Computed values

crystal; space group; system; method; W_ad on Cu(111) (MLIP energies and geometry, not DFT-relaxed) [J m⁻²]; ratio of work of adhesion to work of cohesion for the interface with Cu(111) (relaxed and evaluated with a machine-learning interatomic potential, without DFT relaxation)
Ga2Ir7Pr3; R-3m, #166; partner: Cu(111), face: (1 1 0); a learned potential, on a structure that it relaxed and DFT didn't; 3.29; 0.92